Simulation summary

1. Ca₃AlN₃ [P2₁/c]: HSE calculated min. direct gap 3.77 eV, calculated Eg (with SOC) 3.64 eV
2. Zr₂FePdSb₂ [I4̄2d]: HSE calculated min. direct gap 1.44 eV, calculated Eg (with SOC) 1.11 eV, calculated minimum direct band gap with spin-orbit coupling 1.44 eV
3. BaMn₄O₇ [P6₃/m]: HSE (remark: not the ground state; doubtful: it includes the strain energy of another functional's geometry) E_form -2.00 eV atom⁻¹
4. Tb₄OsCl₄ [C2/c]: r2SCAN+rVV10 shifted to the HSE06 gap RI (long-wavelength limit) 2.88, high-frequency dielectric constant 8.28, index of refraction at 589 nm 3.51, static electronic birefringence 0.167, refractive-index anisotropy at 589 nm 0.886, energy at which direct absorption first reaches 1 per micrometre 1.48 eV
5. TaCo2B2 [I4/mmm]: r²SCAN reflectivity at 450 nm 49 %, reflectivity at 550 nm 54 %, reflectivity at 633 nm 58 %, reflectivity at 650 nm 58 %
6. Mn₄Pt₁₅Al [P4/mmm]: r²SCAN orbital-resolved DOS at EF for Mn 3d (eV⁻¹ per Mn atom) 0.21, orbital-resolved DOS at EF for Pt 5d (eV⁻¹ per Pt atom) 0.80, orbital-resolved DOS at EF for Al 3p (eV⁻¹ per Al atom) 0.11
7. ordered W₀.₅Mo₀.₅S₁.₅Se₀.₅ [Pmc2₁], sheet, 2-layer: DFT-LDA calculated minimum direct band gap 1.455 eV
8. Ni₅Al₄Ge [P4/mmm]: MS-B86bl electronic DOS in a window of about ±0.2 eV centered on the Fermi energy 0.393 states/eV per atom
9. Y2Ru2Zn [Immm]: r²SCAN DOS at EF 0.67 per eV per atom
10. Cr₂Pd₃Pt₃ [Pmmm]: r²SCAN ωp 4.75 eV, RMS Fermi velocity 3.18 ×10⁵ m/s, resistivity–mean free path product (ρλ) 7.75 ×10⁻¹⁶ Ω m², minimum plasma frequency 4.52 eV, plasma frequency along the direction where it is highest 4.90 eV, ρ0λ along the best axis 7.27 ×10⁻¹⁶ Ω m²
11. Cs₂RbMg₃H₉ [R3̄m], uniaxially strained by -2% along [112̄0]: HSE lattice parameter c 22.23 Å, density 3.005 g/cm³, avg. NN distance rNN 2.204 Å, minimum distance from Rb to its nearest neighbors 3.014 Å, maximum distance from Rb to its first-shell neighbors 3.180 Å, mean transverse strain ε_trans 0.349 %
12. h-boron nitride [P6₃/mmc], aluminum at an interstitial site, defect formation energy minimized over growth conditions: r2SCAN+rVV10 with HSE06 band edges (remark: further charges may be stable) E_form (EF at midgap) 5.60 eV
13. AlBAsSb [R3m]: PET-OMAD-S (machine-learned potential) elastic modulus C44 34.17 GPa, ν (Hill average) 0.328, HV (empirical estimate) 3.511 GPa, vL (polycrystal) 4.356 km s⁻¹, transverse elastic wave velocity in the polycrystal 2.205 km s⁻¹, elastic-constant Debye temperature TD 269.5 K
14. CaCdOS [P63mc], +1% uniaxial strain along [0001]: TASK directionally averaged hole effective mass (harmonic mean) 0.647 m0
15. C11H11F3O4 [C2]: r2SCAN+rVV10 m*_DOS (electrons) 5.1 m0, effective density of states in the conduction band at room temperature 2.9e+20 cm^-3, energy distance from the lowest conduction band to the next 0.10 eV, hole mass 8.1 m0, valence band DOS mass 12 m0, effective density of states for holes at room temperature 1.1e+21 cm^-3
16. cubic cesium tin bromide [Pm3̄m]: r2SCAN with spin–orbit coupling (remark: The undoped crystal's own electrons and holes change the coefficient by 10 μV/K or more up to 10¹⁸ per cm³ at 600 K and up to 10¹⁸ at 900 K, and the second set's often at heavier doping and lower temperature too. Those values hang on the gap, and on giving electrons and holes the same relaxation time. r2SCAN usually makes a gap too narrow. HSE06 gives these bands a gap of 0.34 eV) intrinsic thermopower at room temperature with a scattering rate proportional to the density of states 190 μV K⁻¹, intrinsic thermopower at 600 K with a scattering rate proportional to the density of states 137 μV K⁻¹, intrinsic thermopower at 900 K with a scattering rate proportional to the density of states 109 μV K⁻¹
17. SmPdGa [Pnma]: r²SCAN volume-normalized absorption cross section of a small nanosphere in water (400–700 nm) 22 μm²/μm³, volume-normalized absorption cross section of a small nanosphere in water (700–1350 nm) 5.0 μm²/μm³
18. Cs₂KAmBr₆ [Fm3̄m]: r2SCAN+rVV10 magnetic moment per atom 0.60 μB/atom
19. Cd₃BeTe₄ [P4̄3m]: r2SCAN+rVV10 calculated minimum direct band gap with spin-orbit coupling 1.45 eV
20. B₆As(101̄1) covered by LaS(100): r2SCAN+rVV10 shortest interfacial contact distance 2.64 Å, dipole potential step across the interface -3.24 eV
21. YPd5Ga [P4/mmm]: PET-OMAD-S (machine-learned potential) bulk modulus 138 GPa
22. C₇H₈N₂OS [P2₁/c]: r2SCAN+rVV10 shifted to the HSE06 gap refractive index along the b axis at 589 nm 1.69, refractive index for 589 nm light polarised at an angle of 24° to the a-axis 1.77, n(589 nm) at 17° from c 2.00
23. ordered BaSe₀.₇₅S₀.₂₅ [I4/mmm], temperature: 300, grain: 20, mass of: S, mass: 79.9: Boltzmann equation in r2SCAN+rVV10, with S's mass set to 79.9 average lattice thermal conductivity at room temperature for a grain size of 20 nm (BTE, r2SCAN, atomic mass of one element modified) 2.34 W m⁻¹ K⁻¹
24. kotulskite (PdTe) [P63/mmc], (10-10) surface, 14.4 Å film: HSE03 calculated VBM–CBM gap 0.00 eV; vs experiment: bulk PdTe (NiAs type, P63/mmc): band gap 0 eV (a metal, no gap)
25. LaMgZn₂ [P6₃/mmc]: r²SCAN 5d orbital population per La atom (occupied states) 3.3, EF-referenced center of mass of the occupied La 5d partial DOS -1.90 eV, 4f orbital population per La atom (occupied states) 0.2, EF-referenced center of mass of the occupied La 4f partial DOS -1.18 eV, 3d orbital population per Zn atom (occupied states) 9.9, EF-referenced center of mass of the occupied Zn 3d partial DOS -7.42 eV
26. Pd8InSe2 [Cm]: r²SCAN shortest Pd–Se bond length 2.52 Å, shortest Pd–In bond length 2.70 Å
27. HfNb₃C₄ [Cmmm]: r²SCAN calculated VBM–CBM gap 0.00 eV
28. La₂MnIr₄As₃ [P4̄m2]: HSE calculated VBM–CBM gap 0.00 eV
29. manganese distannide (MnSn₂) [Fddd]: r²SCAN largest local spin moment inside an integration sphere 3.48 μ_B, avg. spin splitting (VBM − 1 eV to VBM) 0.145 eV, average spin splitting in the lowest 1 eV of unoccupied states 0.13 eV, ΔE (lowest non-altermagnetic order minus lowest altermagnetic order) 51 meV per magnetic atom; vs experiment: MnSn2 (CuAl2 (C16) type, I4/mcm): ordered moment 2.36 μB (for Mn, 77 K, neutron diffraction)
30. cubic ZnIn2S4 [Fd-3m]: r²SCAN vib. free energy (50 K) 36 meV atom⁻¹, vib. free energy (100 K) 32 meV atom⁻¹, vib. free energy (200 K) 15 meV atom⁻¹, vib. free energy (298 K) -12 meV atom⁻¹, vib. free energy (600 K) -138 meV atom⁻¹, vib. free energy (1000 K) -364 meV atom⁻¹
31. CaB2C2 [I4/mcm], (001) surface, ending in half a plane of Ca over B2C2: r²SCAN azimuthally averaged tensile surface stress -0.5 N/m
32. RhSbSe [P2₁3], fluorine atom occupying a selenium lattice site, defect formation energy minimized over growth conditions: r2SCAN with HSE06 band edges (remark: further charges may be stable) E_form (EF at midgap) 1.27 eV